tetragonal Mg2AgAlTe4 (#121) by DFT (PBEsol) -> E_f -0.55 eV atom⁻¹
ScMg2Co9 (R-3m) by DFT (r2SCAN) -> saturation magnetic polarisation J_s 1.06 T, DOS spin polarization at E_F -58 %
In0.25Al0.75N/In0.125Ga0.875N on GaN(0001) by HSE06+SOC -> theoretical band gap E_g of In0.25Al0.75N 3.569 eV, theoretical band gap E_g of In0.125Ga0.875N 2.746 eV
monoclinic C2H5N4O3PZn (#15) by r2SCAN+rVV10 -> zinc electric field gradient (V_zz) 1.76 ×10²¹ V/m², η of the EFG at Zn 0.71, Zn quadrupolar coupling constant C_Q (absolute value) 5.20 MHz, maximum zinc nuclear quadrupole resonance (NQR) frequency 1.44 MHz, phosphorus electric field gradient (V_zz) -1.62 ×10²¹ V/m², η of the EFG at P 0.89
beta-lithium phosphate, v_Li defect, crystallographic site 2a located at 0, 0.16, 0 by hybrid DFT (HSE06) (remark: further charges may be stable) -> (-/0) CTL above the VBM 0.93 eV, (-/0) CTL below the CBM 7.08 eV
triclinic AgSnF6 (#2) by DFT (r2SCAN) -> K/G 1.65, longitudinal speed of sound 2.92 km s⁻¹, v_t 1.69 km s⁻¹, mean sound velocity v_m 1.88 km s⁻¹, Debye temperature θ_D 229 K, κ_L,min 0.59 W m-1 K-1
V2CuAl (P21/m) by DFT (r2SCAN) -> plasma frequency 4.25 eV, √⟨v_F²⟩ 4.11 ×10⁵ m/s, ρ_0λ product 12.7 ×10⁻¹⁶ Ω m², plasma frequency along the direction where it is lowest 2.89 eV, maximum plasma frequency 5.20 eV, ρ × λ (best axis) 8.06 ×10⁻¹⁶ Ω m²
orthorhombic neodymium cuprate (#64) by DFT (r2SCAN) -> C44 67.7 GPa, C55 97.5 GPa, C66 42.3 GPa
tetragonal In2SnF4 (#139) by vdW-DF2 -> E_f -2.25 eV atom⁻¹
Ni2In deposited on CdZnTe2(110) by r2SCAN with HSE06 band edges (remark: this method failed its lab check) -> n-type SBH 0.71 eV, p-type SBH 0.77 eV
cubic manganese hexafluorotitanate (#225), +1% strain applied along the [111] axis by LAK -> largest on-site spin moment 4.615 μ_B
cubic LiIn3Cl6 (#225) by hybrid DFT (HSE06) -> theoretical minimum vertical gap between the valence and conduction bands 4.39 eV, theoretical E_g^SOC 3.52 eV
a-Hf20.1Zr11.9Ba2O66 by r2SCAN+rVV10 (remark: a learned potential made the glass) -> Cahill–Pohl κ_min at 300 K 0.91 W m-1 K-1, Cahill-Pohl lower limit to the thermal conductivity at high T 1.0 W m-1 K-1, longitudinal acoustic (LA) sound velocity v_LA 4.97 km s⁻¹, shear-wave velocity V_S 2.52 km s⁻¹
In2TiF6 (C2/m), +4.5% shear strain between [001] and [010] by DFT (r2SCAN) (remark: doubtful: it relaxed to a cell whose proportions differ from the given one's by over 8%) -> static dielectric constant κ 26.1
orthorhombic Ti3MoRh (#63) by DFT (r2SCAN) -> mean atomic volume 15.5 A^3/atom
orthorhombic K2Be3SiAs4 (#21) by DFT (r2SCAN) -> average K Bader charge 0.80 e, average Be Bader charge 1.58 e, average Si Bader charge 1.23 e, average As Bader charge -1.89 e
Cs2Mg2SnTe4 (C2/m) by r2SCAN+rVV10 -> cesium electric field gradient (V_zz) -3.83 ×10²¹ V/m², η of the EFG at Cs 0.26, Cs quadrupolar coupling constant C_Q (absolute value) 0.318 MHz, maximum cesium nuclear quadrupole resonance (NQR) frequency 0.068 MHz, magnesium electric field gradient (V_zz) -0.94 ×10²¹ V/m², η of the EFG at Mg 0.62
Na3Ni2GaO6 (C2/m) by r2SCAN+U -> first-neighbor distance r(Ni–O) 1.91 Å, first-neighbor distance r(Ga–O) 1.96 Å, first-neighbor distance r(Na–O) 2.29 Å
monoclinic Al2NP (#8) by DFT-LDA -> theoretical bandgap 0.51 eV
orthorhombic UP2S7 (#70), for T = 300 K by r2SCAN+rVV10 -> 100 × F_cubic/F_harmonic at classical thermal displacements 16, percentage contribution of four-phonon processes to the scattering of heat-carrying phonons 8, coherences' conductivity κ_C as a percentage of total lattice thermal conductivity 9
orthorhombic zinc dicyanamide (#62) by r2SCAN+rVV10 -> layer thickness between outermost atomic planes 4.14 Å, bulk layer spacing d 2.83 Å, closest interlayer contact distance 3.05 Å
tetragonal V2RhPd2 (#139) by DFT (r2SCAN) -> spectral width of the hyperbolic regime 0.00 eV, average imaginary part of the interband relative permittivity (800–2500 nm) 61
orthorhombic Ba2ZnSn3 (#69) by DFT (r2SCAN) -> average vacancy-set energy 0.85 eV
P-3m1 PtSe2(0001) on Pm-3m RbHgF3(100) by r2SCAN+rVV10 -> shortest interatomic distance across the interface 2.66 Å, interfacial dipole -0.72 eV